According to GGA-PBEsol, SnGe2Si3N8 in Pm has a volume of the conventional unit cell of 166.3 Å³, a number of formula units Z of 1 and a volume per atom of 11.88 Å³.